Calculated properties

## ZnGa2SnO6 (space group R3)
PET-MAD-S 1.6 (machine-learned potential) results
unit-cell volume (hexagonal axes): 313.7 Å³
number of formula units Z: 3

## HfNb3C2Te4 (space group P-3m1)
DFT (PBE) results
cell volume V: 430.4 Å³
number of formula units Z: 2

## monoclinic EuAsO3 (space group P2_1/m)
DFT (r2SCAN) results
volume of the conventional unit cell: 135.8 Å³
number of formula units Z: 2

## tetragonal HfTiPdCu (space group P4mm)
PET-OMat-S (machine-learned potential) results
cell volume V (Z = 1): 65.32 Å³